With HSE06, we obtain for MgAu$_4$As$_2$ [P4$_2$/mnm] a near-Fermi-level density of states (DOS, window half-width ≈ 0.4 eV) of 0.152 states/eV per atom.
With r²SCAN+D4, we obtain for Si incorporated on the In sublattice in rock-salt InP [Fm$\bar{3}$m] (substituted fraction x = 1/16) a near-Fermi-level density of states (DOS, window half-width ≈ 0.4 eV) of 0.434 states/eV per atom.
With r2SCAN, we obtain for Tl$_6$Cd$_2$BiSb [Pm] a near-Fermi-level density of states (DOS, window half-width ≈ 0.4 eV) of 0.465 states/eV per atom.
Calculations on ordered WTaS$_{2.5}$Te$_{1.5}$ [P3m1] with LDA yield a near-Fermi-level density of states (DOS, window half-width ≈ 0.4 eV) of 0.470 states/eV per atom.